Calculated properties

| Formula | Space group | Functional | Total magnetization excluding the 4f moments of promethium [μB per formula unit] | Magnetic polarization J without the 4f moments of promethium [T] |
|---|---|---|---|---|
| Rb4CePm3S8 | R-3m, No. 166 | r²SCAN+rVV10 | 1 | 0.025 |